{"formula": "Nb3Pd", "sg": "Cmmm", "xc": "AM05", "remark": "doubtful: it includes the strain energy of another functional's geometry", "relative total energy (Pm-3n phase taken as zero) [meV/atom]": -8.30}
{"formula": "ZnTl3AsSe4", "sg": "P1, #1", "case": "ε_biax = +1% in the (001) plane, all other strains zero", "xc": "PBEsol", "remark": "doubtful: the gap is so narrow that the bands may be crossed or inverted", "calculated E_g^dir [eV]": 0.139}
{"formula": "NaLi2ScBr6", "sg": "C2, #5", "xc": "r2SCAN+rVV10", "absolute value of eQV_zz/h at the scandium nucleus [MHz]": 1.71, "highest NQR transition frequency for Sc [MHz]": 0.364}
{"formula": "Ti6IrCo", "sg": "I4/mmm, #139", "case": "+6.75% [110]/[001] shear strain", "xc": "PBEsol", "average DOS within approximately ±0.2 eV of the Fermi level [states/eV per atom]": 1.224, "electron spin polarization in an energy window around E_F [%]": -0.84, "highest spin magnetic moment among all atomic sites [μ_B]": 0.651, "strain energy [meV/atom]": 19.32, "shear component of the stress tensor [GPa]": 6.061}
{"formula": "P63/mmc Hf2S(10-10) on Fm-3m TaC(100)", "xc": "r2SCAN+rVV10", "work of separation [J/m^2]": 1.99, "shortest nearest-neighbor distance across the interface [Å]": 2.21, "work function of the film minus that of the substrate [eV]": 0.550}
{"formula": "Sr3Bi2O", "sg": "Pbam", "xc": "r²SCAN", "bulk modulus K [GPa]": 35}
{"formula": "Ra3TiNb2O9", "sg": "C2/m, #12", "xc": "r2SCAN+U", "magnetization M [μ_B/atom]": 0.00}
{"formula": "Nd3Au3Bi4", "sg": "I-43d, #220", "xc": "r2SCAN+rVV10", "average on-site harmonic force constant for neodymium [N/m]": 82, "average on-site harmonic force constant for gold [N/m]": 97, "average on-site harmonic force constant for bismuth [N/m]": 105}
{"formula": "MgMn4Si8O22", "sg": "P-1, #2", "xc": "r2SCAN+U shifted to the HSE06 gap", "long-wavelength index of refraction": 1.85, "ε_∞": 3.44, "double refraction at long wavelengths": 0.428, "Δn at 589 nm": 1.458, "direct-transition absorption onset at α = 1 × 10⁴ cm⁻¹ [eV]": 1.59}
{"formula": "YTiMoIr2", "sg": "I-4m2, #119", "xc": "r2SCAN+D3(BJ)-ATM", "average DOS within approximately ±0.2 eV of the Fermi level [states/eV per atom]": 0.637}
{"formula": "AlGeP", "sg": "P3m1, #156", "xc": "r2SCAN with HSE06 band edges", "p-type pinning level above the valence band edge [eV]": -0.56, "n-type Fermi-level limit below the conduction band edge [eV]": -0.37}
{"formula": "CeCo3B2", "sg": "P6/mmm, #191", "case": "(10-11) surface plane, terminated by half a plane of Co over B", "xc": "r²SCAN", "outward shift δz of outer Co atoms with respect to mid-slab [Å]": -0.33}
{"formula": "Ti5Ge", "sg": "Cmmm, #65", "xc": "GAM", "average DOS within approximately ±0.2 eV of the Fermi level [states/eV per atom]": 1.247}
{"formula": "K2SnBi2", "sg": "C2/m, #12", "xc": "r2SCAN+rVV10", "potassium 3p occupation number per atom": 6.0, "centre of gravity of the occupied K 3p states with respect to the Fermi energy [eV]": -15.15, "tin 5s occupation number per atom": 1.7, "centre of gravity of the occupied Sn 5s states with respect to the Fermi energy [eV]": -6.78, "tin 5p occupation number per atom": 2.5, "centre of gravity of the occupied Sn 5p states with respect to the Fermi energy [eV]": -2.37}
{"formula": "BaAs2", "sg": "Pc, #7", "case": "electrons", "xc": "r2SCAN + spin-orbit coupling", "remark": "The undoped crystal's own electrons and holes change the coefficient by 10 μV/K or more up to 10¹⁸ per cm³ at 600 K and up to 10¹⁹ at 900 K, and the second set's often at heavier doping and lower temperature too. Those values hang on the gap, and on giving electrons and holes the same relaxation time. r2SCAN usually makes a gap too narrow. HSE06 gives these bands a gap of 0.82 eV", "Seebeck coefficient α for a doping density of 1e+18/cm³ at 900 K [μV K⁻¹]": -150, "Seebeck coefficient α for a doping density of 1e+19/cm³ at 900 K [μV K⁻¹]": -242, "Seebeck coefficient α for a doping density of 1e+20/cm³ at 900 K [μV K⁻¹]": -240, "Seebeck coefficient α for a doping density of 1e+21/cm³ at 900 K [μV K⁻¹]": -107}
{"formula": "Ba4Se3Br", "sg": "I4/mmm, #139", "xc": "r2SCAN+rVV10", "ħω_p (intraband, unscreened) [eV]": 2.89, "smallest principal Drude plasma energy ħω_p [eV]": 2.69, "energy of the lowest plasmon mode [eV]": 1.40, "transparency window width above the plasmon energy [eV]": 1.89, "total solar absorptance of an opaque surface [%]": 70, "T_lum (film thickness 10 nm) [%]": 97}